When triclinic YBi$_7$Au$_4$O$_{18}$ (P1) is calculated with DD-r2SCANH with spin-orbit coupling, the DD-r2SCANH minimum direct gap minus fundamental gap is 0.27 eV.

When monoclinic Ca$_4$H$_5$(NH)(NH$_2$) (Cm) is calculated with DD-r2SCANH, the DD-r2SCANH minimum direct gap minus fundamental gap is 1.55 eV.

When monoclinic AgCdAlTe$_3$ (Cm) is calculated with DD-r2SCANH with spin-orbit coupling, the DD-r2SCANH minimum direct gap minus fundamental gap is 0.00 eV.

When tetragonal KDySe$_4$ (P4/nbm) is calculated with DD-r2SCANH (remark: 4f levels left out), the DD-r2SCANH minimum direct gap minus fundamental gap is 1.01 eV.

We ran DD-r2SCANH with spin-orbit coupling on monoclinic Li$_{11}$ZrAs$_5$ (Cm) and found that its DD-r2SCANH minimum direct gap minus fundamental gap is 0.32 eV.

We ran DD-r2SCANH with spin-orbit coupling on orthorhombic Si$_2$Se (Cmcm) and found that its DD-r2SCANH minimum direct gap minus fundamental gap is 0.00 eV.

When tetragonal Li$_5$Mg$_2$AlP$_4$ (I-42m) is calculated with DD-r2SCANH, the DD-r2SCANH minimum direct gap minus fundamental gap is 0.00 eV.